BaCoNb2O8 [P-1, triclinic]
functional: hybrid DFT (HSE06)
sizes of the largest moments within atomic spheres (Co): 0.93 μB

Sc2CoAu [P4/mmm, tetragonal]
functional: DFT (r2SCAN)
electrons per atom (filled shells, Sc 3d): 1.9
band centre from the Fermi level (filled shells, Sc 3d): -2.12 eV
electrons per atom (filled shells, Co 3d): 7.8
band centre from the Fermi level (filled shells, Co 3d): -2.16 eV
electrons per atom (filled shells, Au 5d): 9.5
band centre from the Fermi level (filled shells, Au 5d): -5.56 eV

K2Pu3O8(TeO3)2 [P-1, triclinic]
functional: r2SCAN+U
calculated band gap: 1.50 eV

NaCl-type ScBi
functional: r2SCAN+rVV10
absorption of a small sphere in water (400 to 700 nm): 12 μm²/μm³
absorption of a small sphere in water (700 to 1350 nm): 3.8 μm²/μm³

glassy niobium lanthanum oxide (La/(Nb+La) = 0.42)
functional: DFT (r2SCAN)
remark: a learned potential made the glass
static dielectric constant: 22.620

Heusler ScPd2In [Fm-3m]
functional: DFT (r2SCAN)
density of states within about 0.2 eV of the Fermi level: 0.469 states/eV per atom
mean Fermi velocity: 6.788 10⁵ m/s

wurtzite GaN [P6_3mc, hexagonal], phosphorus substituting for nitrogen complexed with cadmium substituting for gallium (P_N–Cd_Ga)
functional: hybrid DFT (HSE06)
remark: Cd_Ga–P_N(+5) can rearrange into a lower defect; Cd_Ga–P_N(+5) may not be converged; Cd_Ga–P_N can rearrange into a lower defect
binding energy (positive if they attract) (Cd_Ga(+1) + P_N(+1) + 3 h⁺ → Cd_Ga–P_N(+5)): 3.05 eV

La3Pt4Ga2 [C2/m]
functional: DFT (r2SCAN)
electrons per atom (filled shells, Ga 4s): 1.2
band centre from the Fermi level (filled shells, Ga 4s): -6.64 eV
electrons per atom (filled shells, Ga 4p): 2.0
band centre from the Fermi level (filled shells, Ga 4p): -3.05 eV

Ga2Si2O7 [P2_1/c, monoclinic], electrons in the conduction band
functional: HSE06 + spin-orbit coupling
Seebeck coefficient at 600 K (doping 1e+18 per cm³): -466 μV/K
Seebeck coefficient at 600 K (doping 1e+19 per cm³): -272 μV/K
Seebeck coefficient at 600 K (doping 1e+20 per cm³): -105 μV/K

glassy Te-Si-Ge (25 at.% Si and 22 at.% Ge, balance Te)
functional: r2SCAN+rVV10
remark: a learned potential made the glass
electronic dielectric constant: 11.5
static dielectric constant: 16.6

In3BAs2Sb2 [P3m1]
functional: DFT (r2SCAN)
density of states within about 0.2 eV of the Fermi level: 0.129 states/eV per atom

Sr3Rh2Zn4 [C2/m, monoclinic]
functional: DFT (r2SCAN)
mean Bader charge (Sr): 1.35 e
mean Bader charge (Rh): -1.30 e
mean Bader charge (Zn): -0.36 e